First-principles data

| Compound | Symmetry | Theory | Unit-cell volume [Å³] | Number of formula units Z |
|---|---|---|---|---|
| A15 V3Pt | Pm-3n | CHGNet 0.3.0 (machine-learned potential) | 111.8 | 2 |